{"formula": "ZrPO4", "sg": "Cm", "xc": "r2SCAN", "calculated least direct gap slope with log volume [eV]": -3.54, "hydrostatic bulk modulus [GPa]": 79.8}
{"formula": "monoclinic copper scandium tin selenide CuScSnSe3", "sg": "P2_1/m", "xc": "r2SCAN", "calculated least direct gap slope with log volume [eV]": -0.42, "hydrostatic bulk modulus [GPa]": 42.5}
{"formula": "La2ZnTi3O10", "sg": "I-4m2", "xc": "r2SCAN", "calculated least direct gap slope with log volume [eV]": 1.29, "hydrostatic bulk modulus [GPa]": 139}